DFT results

Fr2GeO3 (Cmce), temperature: 300 by Boltzmann equation in r²SCAN => directionally averaged lattice thermal conductivity κ_L at 300 K from the r2SCAN phonon BTE 0.70 W/m·K, lattice thermal conductivity along the least conductive direction at 300 K (BTE, r2SCAN) 0.43 W/m·K, highest-to-lowest directional ratio of lattice thermal conductivity κ_l at 300 K obtained by solving the BTE with r2SCAN force constants 2.72, mean ratio of phonon line width to phonon frequency at 300 K (DFT-BTE, r2SCAN) 6.08 %, fraction of the phonon thermal conductivity carried by interband tunneling at 300 K (r2SCAN BTE) 23.35 %
NbV2O6 (P1) by HSE06 => largest sphere-integrated V moment magnitude 1.48 μ_B
Sc2CoCu (P4/mmm) by r2SCAN => local magnetic moment on Sc -0.17 μ_B, local magnetic moment on Co 1.40 μ_B
Nb3VSe8 (R-3m) by r²SCAN+rVV10 => theoretical monolayer bandgap E_g 0.00 eV